Computed values

ZrVBr6 [P-31m]
functional: PET-OMat-S+D3(BJ) (machine-learned potential)
volume of the conventional unit cell (8 atoms): 234.9 Å³
volume per atom: 29.37 Å³

NbTaO2I4 [No. 1]
functional: r²SCAN+D4
volume of the conventional unit cell (8 atoms): 219.8 Å³
volume per atom: 27.48 Å³

V13S24 [No. 12]
functional: DFT (r2SCAN)
volume of the conventional unit cell: 1704 Å³
number of formula units Z: 2
volume per atom: 23.03 Å³

CoNiB [No. 69]
functional: DFT-PBE
volume of the conventional unit cell (Z = 8): 209.3 Å³
volume per atom: 8.723 Å³